Computed values

Ge1 Te4 Zr1 in Cmc21 was studied in r2SCAN+rVV10 and r2SCAN, where its elastic constant (C11) equals 89.7 GPa, its elastic constant (C12) equals 14.3 GPa, its elastic constant (C13) equals 14.0 GPa, its elastic constant (C22) equals 31.1 GPa, its elastic constant (C23) equals 15.0 GPa and its elastic constant (C33) equals 73.5 GPa. SrCoSn3 in I4mm was studied in r2SCAN meta-GGA, where its elastic constant (C11) equals 105 GPa, its elastic constant (C12) equals 45.4 GPa, its elastic constant (C13) equals 50.4 GPa, its elastic constant (C33) equals 107 GPa, its elastic constant (C44) equals 25.5 GPa and its elastic constant (C66) equals 38.8 GPa.